Simulation summary

Task: estimate the r²SCAN result for Ni2InSn3 [Pn-3m].
Answer: cell volume V 237.7 Å³ and number of formula units Z 2

Q: What does GGA-PBEsol give for fcc Ru?
A: The cell volume V is 53.51 Å³ and the number of atoms in the cell is 4.

Q: What does r2SCAN+U give for F6 Mg1 Mn1 Ni1 [#33]?
A: The cell volume V (Z = 4) is 414.0 Å³.

Task: estimate the r2SCAN+U result for KCuPO4·H2O [#14].
Answer: cell volume V (40 atoms) 476.8 Å³ and volume per atom 11.92 Å³

Task: estimate the rev-vdW-DF2 result for As3 Ge1 Se6 [#146].
Answer: cell volume V (hexagonal axes, 30 atoms) 806.4 Å³

Q: What does HSE give for Cd1 Hg2 Mg1 S4 [#156]?
A: The cell volume V is 401.6 Å³, the number of formula units Z is 2 and the volume per atom is 25.10 Å³.

Q: What does PET-OMat-S (machine-learned potential) give for Al2 As2 In2 N1 P1 [#38]?
A: The cell volume V is 348.7 Å³ and the number of atoms in the cell is 16.

Task: estimate the DFT-LDA result for Ge1 O4 Si1 [#7].
Answer: cell volume V 173.6 Å³ and number of formula units Z 2

Task: estimate the r²SCAN result for Cl12 Sc7 [#146].
Answer: cell volume V (hexagonal axes, Z = 3) 1309 Å³

Task: estimate the Stillinger-Weber (force field) result for Te1 Zn1 [#186].
Answer: cell volume V 340.6 Å³ and number of atoms in the cell 12

Q: What does MACE-MPA-0 (machine-learned potential) give for ZrTaAlC [P-6m2]?
A: The cell volume V is 250.8 Å³ and the number of atoms in the cell is 16.

Task: estimate the GGA-PBEsol result for MgNi3O4 [R-3m].
Answer: cell volume V (hexagonal axes, Z = 3) 212.0 Å³

Q: What does r²SCAN give for AlB2-type TaB2 [#191]?
A: The cell volume V (3 atoms) is 27.34 Å³ and the volume per atom is 9.112 Å³.

Q: What does r²SCAN give for Cl4 O25 W9 [#2]?
A: The cell volume V is 1665 Å³ and the number of atoms in the cell is 76.

Q: What does optB86b-vdW give for Cr1 Rh2 Sn1 [#139]?
A: The cell volume V is 120.0 Å³ and the number of formula units Z is 2.

Q: What does r²SCAN give for Fe1 Ge1 Ir1 Os1 [#216]?
A: The cell volume V (16 atoms) is 218.4 Å³.